* MoNb6Pd in I4/mmm: r²SCAN+rVV10 electronic density of states near the Fermi level (within about 0.2 eV) 0.726 states/eV per atom